crystal; symmetry; functional; result
B2 TaRu; Pm-3m; r²SCAN; "unit-cell volume 31.63 Å³; number of atoms in the cell 2"
rhombohedral lanthanum sesquioxide; R-3c, rhombohedral; r²SCAN; "unit-cell volume (hexagonal axes, 30 atoms) 528.8 Å³; volume per atom 17.63 Å³"
hexagonal Ni2Y3Zn3; P-62m, hexagonal; MACE-MPA-0 (machine-learned potential); "unit-cell volume 158.0 Å³; number of formula units Z 1"
orthorhombic Ca2NTl; Cmcm, orthorhombic; r²SCAN; "unit-cell volume 354.7 Å³; number of atoms in the cell 16; volume per atom 22.17 Å³"